DFT results

r²SCAN run on ZnIr5Mg2P2 (space group P4/mbm) finished: energy above hull = 10 meV/atom, cohesive energy = 5.24 eV/atom, states at Fermi level = 0.26 per eV per atom, unenhanced Sommerfeld coefficient = 6.1 mJ/(mol K²), density = 13.06 g/cm³, formation energy with spin-orbit coupling = -0.486 eV/atom
r²SCAN run on GaCu2LaSr2O7 (space group Ima2) finished: vibrational entropy (50 K) = 22 J/(mol K), vibrational entropy (100 K) = 83 J/(mol K), vibrational entropy (200 K) = 209 J/(mol K), vibrational entropy (298 K) = 309 J/(mol K), vibrational entropy (600 K) = 515 J/(mol K), vibrational entropy (1000 K) = 675 J/(mol K)
r²SCAN run on IrTi3Sr4O12 (space group P4/m) finished: isochoric heat capacity (50 K) = 68 J/(mol K), isochoric heat capacity (100 K) = 182 J/(mol K), isochoric heat capacity (200 K) = 328 J/(mol K), isochoric heat capacity (298 K) = 398 J/(mol K), isochoric heat capacity (600 K) = 468 J/(mol K), isochoric heat capacity (1000 K) = 488 J/(mol K)
PBEsol+DMFT run on CrTiAs (space group P-62m) finished: electronic heat capacity coefficient γ = 5.811 mJ/(mol K²)
PBEsol+DMFT run on Ni4PdIr3 (space group Pmm2) finished: electronic heat capacity coefficient γ = 37.360 mJ/(mol K²)
r²SCAN+rVV10 run on Pt2Te3 (space group R-3m) finished: vibrational entropy (50 K) = 26.5 J/(mol K), vibrational entropy (100 K) = 77.5 J/(mol K), vibrational entropy (200 K) = 151.5 J/(mol K), vibrational entropy (298 K) = 199.0 J/(mol K), vibrational entropy (600 K) = 284.5 J/(mol K), vibrational entropy (1000 K) = 348.0 J/(mol K)
r²SCAN run on ordered Hf0.5Zr0.5O2 (space group P-4m2) finished: vibrational entropy (50 K) = 4.5 J/(mol K), vibrational entropy (100 K) = 15.6 J/(mol K), vibrational entropy (200 K) = 39.0 J/(mol K), vibrational entropy (298 K) = 59.1 J/(mol K), vibrational entropy (600 K) = 103.8 J/(mol K), vibrational entropy (1000 K) = 140.1 J/(mol K)
PBEsol+DMFT run on Ag8Ni (space group I4/mmm) finished: electronic heat capacity coefficient γ = 10.917 mJ/(mol K²)
PBEsol+DMFT run on ReRh2 (space group Immm) finished: electronic heat capacity coefficient γ = 5.835 mJ/(mol K²)
r²SCAN run on Zn9IrRh2 (space group P-1) finished: energy above hull = 94 meV/atom, cohesive energy = 2.86 eV/atom, states at Fermi level = 0.36 per eV per atom, unenhanced Sommerfeld coefficient = 10.3 mJ/(mol K²), density = 9.95 g/cm³, formation energy with spin-orbit coupling = -0.252 eV/atom
r²SCAN+rVV10 run on La5Se4S (space group I4/mmm) finished: energy above hull = 9 meV/atom, cohesive energy = 5.81 eV/atom, states at Fermi level = 0.58 per eV per atom, unenhanced Sommerfeld coefficient = 13.6 mJ/(mol K²), density = 6.29 g/cm³
r²SCAN+rVV10 run on In2O3–SnO2 glass (60 mol% In2O3, 40 mol% SnO2) (remark: a learned potential made the glass) finished: vibrational entropy at 300 K = 2.63 k_B per atom, zero-point energy = 62.2 meV/atom